Simulation summary

Y3Ir2In4 (P-6) | DFT-r2SCAN | total DOS at the Fermi energy calculated with SOC 0.57 per eV per atom
Ga2 Pt4 Zn5 (P2/m) | DFT-r2SCAN | total DOS at the Fermi energy calculated with SOC 0.26 per eV per atom
Ce3 Hf2 P6 Sc1 (C2/m) | DFT-r2SCAN | total DOS at the Fermi energy calculated with SOC 0.79 per eV per atom
Bi1 Ga2 In4 (Cmmm) | DFT-r2SCAN | total DOS at the Fermi energy calculated with SOC 0.45 per eV per atom
Br5 Hg2 Pa1 (I4/mmm) | r²SCAN+rVV10 | total DOS at the Fermi energy calculated with SOC 0.63 per eV per atom
Ir3 Mn2 Rh3 (Pmmm) | DFT-r2SCAN | total DOS at the Fermi energy calculated with SOC 0.91 per eV per atom | E_coh with spin-orbit coupling 5.41 eV per atom
I4 Pu1 Sc1 (P2/m) | r²SCAN+rVV10 | total DOS at the Fermi energy calculated with SOC 0.52 per eV per atom
Au1 Cu7 Pd4 (P-3m1) | DFT-r2SCAN | total DOS at the Fermi energy calculated with SOC 0.31 per eV per atom
Mg1 Ru1 Sb1 (P4/nmm) | DFT-r2SCAN | total DOS at the Fermi energy calculated with SOC 0.61 per eV per atom
YRe2 (P63/mmc) | DFT-r2SCAN | total DOS at the Fermi energy calculated with SOC 0.69 per eV per atom
Ta5Pd2 (I4/mmm) | DFT-r2SCAN | total DOS at the Fermi energy calculated with SOC 0.82 per eV per atom
Ge1 Se5 Sn1 Sr2 (Cmc21) | r²SCAN+rVV10 | total DOS at the Fermi energy calculated with SOC 0.17 per eV per atom